{"formula": "CsBaBr3", "sg": "R-3c", "xc": "B3LYP", "cell volume V (hexagonal axes) [Å³]": 1491, "number of formula units Z": 6, "volume per atom [Å³]": 49.70}
{"formula": "FrNaF2", "sg": "P4/nmm", "xc": "DFT (r2SCAN)", "cell volume V (8 atoms) [Å³]": 163.8, "volume per atom [Å³]": 20.47}
{"formula": "Cs2CuO2", "sg": "Ibam", "xc": "DFT (r2SCAN)", "cell volume V (20 atoms) [Å³]": 463.6}
{"formula": "tetragonal barium peroxide", "xc": "HSEsol", "cell volume V (Z = 2) [Å³]": 95.40, "volume per atom [Å³]": 15.90}
{"formula": "L12 uranium trialuminide", "xc": "vdW-DF2", "cell volume V (Z = 1) [Å³]": 84.00}
{"formula": "Ga3Al2N4Sb", "sg": "Cm", "xc": "DFT (r2SCAN)", "cell volume V (Z = 2) [Å³]": 268.6}
{"formula": "cubic perovskite KZnF3", "sg": "Pm-3m", "xc": "PET-MAD-S 1.6 (machine-learned potential)", "cell volume V [Å³]": 66.08, "number of atoms in the cell": 5, "volume per atom [Å³]": 13.22}
{"formula": "hcp copper", "xc": "MACE-MPA-0 (machine-learned potential)", "cell volume V [Å³]": 24.09, "number of atoms in the cell": 2, "volume per atom [Å³]": 12.04}